First-principles data

orthorhombic BaLaCuTe$_{3}$ (barium lanthanum copper telluride) (Cmcm) | DFT-PBE | unit cell volume (24 atoms): 815.3 Å³
orthorhombic YZrPS$_{2}$ (Fddd) | DFT (r2SCAN) | unit cell volume (Z = 16): 1963 Å³
half-Heusler TiIrAs (F$\bar{4}$3m) | optB88-vdW | unit cell volume (12 atoms): 211.6 Å³ | volume per atom: 17.64 Å³
monoclinic Sr$_{2}$ZnPAs (P2$_{1}$/m) | DFT-PBEsol | unit cell volume: 268.6 Å³ | number of formula units Z: 2
Fe3Mn2 (I4/mmm) | PET-OMat-S (machine-learned potential) | unit cell volume (Z = 2): 112.6 Å³ | volume per atom: 11.26 Å³
triclinic Na$_{2}$HP$_{3}$O$_{9}$ (P$\bar{1}$) | DFT (r2SCAN) | unit cell volume: 372.0 Å³ | number of formula units Z: 2 | volume per atom: 12.40 Å³
trigonal vanadium diselenide (P$\bar{3}$m1) | PBE+D3(BJ) (remark: not the ground state) | unit cell volume: 56.38 Å³ | number of atoms in the cell: 3
CrVBO4 (Pnma, No. 62) | DFT (r2SCAN) | unit cell volume: 252.6 Å³ | number of atoms in the cell: 28
trigonal palladium ditelluride (P$\bar{3}$m1) | DFT-PBE | unit cell volume (3 atoms): 75.85 Å³
hexagonal Sr-Co-Ga compound SrCo$_{2}$Ga$_{9}$ (P6/mmm) | DFT (r2SCAN) | unit cell volume: 205.0 Å³ | number of atoms in the cell: 12
Zr4S2Se5Te (P3m1) | rVV10 | unit cell volume: 310.8 Å³ | number of formula units Z: 1
hexagonal Ga$_{2}$TeSe (P$\bar{6}$m2) | PET-OMAD-S+D3(BJ) (machine-learned potential) | unit cell volume: 203.2 Å³ | number of formula units Z: 2
monoclinic Fe-Pt-Pd compound Fe$_{6}$PtPd (Cm) | EAM (force field) | unit cell volume (Z = 6): 590.2 Å³
Rh3Pb2S2 (R-3m) | optB88-vdW | unit cell volume (hexagonal axes): 418.5 Å³ | number of atoms in the cell: 21
rhombohedral CdZn$_{3}$S$_{2}$Se$_{2}$ (R3m) | r2SCAN+rVV10 | unit cell volume (hexagonal axes): 532.5 Å³ | number of atoms in the cell: 24
cubic LiCaSnNbO$_{6}$ (F$\bar{4}$3m) | MACE-MPA-0 (machine-learned potential) | unit cell volume: 522.2 Å³ | number of atoms in the cell: 40
Sc5InN6 (C2/m) | DFT-PBEsol | unit cell volume: 272.8 Å³ | number of atoms in the cell: 24
orthorhombic Pb$_{2}$CuO$_{3}$ (lead copper oxide) (Immm) | MACE-MPA-0 (machine-learned potential) | unit cell volume: 187.6 Å³ | number of formula units Z: 2 | volume per atom: 15.63 Å³
monoclinic NaMnGe$_{2}$O$_{6}$ (C2/c) | hybrid DFT (HSE06) | unit cell volume: 468.8 Å³ | number of formula units Z: 4
orthorhombic Ir-Co compound IrCo$_{2}$ (Immm) | SevenNet-l3i5 (machine-learned potential) | unit cell volume (Z = 2): 72.29 Å³
AgIn2Cl7 (R-3m) | SevenNet-0 (machine-learned potential) | unit cell volume (hexagonal axes): 755.9 Å³ | number of atoms in the cell: 30 | volume per atom: 25.20 Å³
trigonal HgZnSSe (P3m1) | DFT-PBEsol | unit cell volume (8 atoms): 191.4 Å³
In4NP3 (P3m1) | DFT-PBEsol | unit cell volume (8 atoms): 182.1 Å³ | volume per atom: 22.77 Å³
tetragonal Mo$_{4}$AlS$_{8}$ (molybdenum aluminum sulfide) (I$\bar{4}$m2) | DFT-PBEsol (remark: doubtful: the cell isn't fully relaxed) | unit cell volume: 451.0 Å³ | number of formula units Z: 2